## BaIrAsF [P4/nmm]
DFT (r2SCAN) results
DOS at EF with SOC: 0.36 per eV per atom

## MgPdCuAu intermetallic [F4̄3m]
DFT (r2SCAN) results
DOS at EF with SOC: 0.34 per eV per atom

## HfTiSi2 [P21/m]
DFT (r2SCAN) results
DOS at EF with SOC: 0.22 per eV per atom
cohesive energy with SOC: 5.80 eV per atom

## Mg₂HfPt₉ intermetallic [P4/mmm]
DFT (r2SCAN) results
DOS at EF with SOC: 0.75 per eV per atom
cohesive energy with SOC: 5.43 eV per atom

## K3Ce3SnSe8 [R-3m]
r2SCAN+rVV10 results
DOS at EF with SOC: 0.80 per eV per atom

## ScZrTa₂C₄ (scandium zirconium tantalum carbide) [I4/mmm]
DFT (r2SCAN) results
DOS at EF with SOC: 0.19 per eV per atom
cohesive energy with SOC: 7.72 eV per atom

## MnPd3Sn [C2/c]
DFT (r2SCAN) results
DOS at EF with SOC: 0.35 per eV per atom

## BaPtAg intermetallic [P6̄m2]
DFT (r2SCAN) results
DOS at EF with SOC: 0.34 per eV per atom

## MoMn2PtN [P4/mmm]
DFT (r2SCAN) results
DOS at EF with SOC: 0.72 per eV per atom

## LaNiPdSnSb [P4/nmm]
DFT (r2SCAN) results
DOS at EF with SOC: 0.42 per eV per atom